| crystal | space group | theory | remark | result |
|---|---|---|---|---|
| Al5TaTi4 | #123 | EAM (force field) | doubtful: it relaxed to a cell whose proportions differ from the given one's by over 8% | volume of the conventional unit cell 174.6 Å³; number of atoms in the cell 10 |
| Ta3Te2 | #139 | r2SCAN+rVV10 | - | volume of the conventional unit cell 223.4 Å³; number of atoms in the cell 10; volume per atom 22.34 Å³ |